First-principles data

formula	symmetry	system	theory	result
Mg4W2O9(001) surface	C2/c, #15	outermost layer Mg, subsurface 3 O	r2SCAN+U	vertical relaxation of surface magnesium (negative towards the centre of the slab) -0.59 Å
LaMoO4(010) surface	C2/c, #15	outermost layer 2 O, subsurface La	r2SCAN+U	vertical relaxation of surface oxygen (negative towards the centre of the slab) -0.06 Å
brannerite-type MgV2O6	C2/m	(001) surface, ending in O over V	r²SCAN	vertical relaxation of surface oxygen (negative towards the centre of the slab) 0.09 Å
IrPdB(210) surface	Fdd2, #43	outermost layer Ir2B2, subsurface Pd	r²SCAN	vertical relaxation of surface boron (negative towards the centre of the slab) -0.25 Å
Mg2V2O7	P-1	(010) surface, ending in O over O, O and Mg2V	r²SCAN	vertical relaxation of surface oxygen (negative towards the centre of the slab) 0.07 Å
Tb7FeI12	R-3	(10-10) surface, ending in I over I, I, Tb, I, Tb, I, I, Tb and TbFe	r2SCAN+rVV10	vertical relaxation of surface iodine (negative towards the centre of the slab) -0.06 Å
TiCr2(111) surface	Fd-3m, #227	outermost layer a half layer of Cr, subsurface Ti	r²SCAN	vertical relaxation of surface chromium (negative towards the centre of the slab) -0.29 Å
Ca3LaIr(11-1) surface	C2/m, #12	outermost layer Ca, subsurface Ca and CaLa	r²SCAN	vertical relaxation of surface calcium (negative towards the centre of the slab) 0.01 Å
La2MgZnSe5	Cmc21	(010) surface, ending in Se over Se	r²SCAN	vertical relaxation of surface selenium (negative towards the centre of the slab) -0.08 Å
perovskite SrBiO3(010) surface	-	outermost layer O, subsurface O and SrO	r²SCAN	vertical relaxation of surface oxygen (negative towards the centre of the slab) -0.43 Å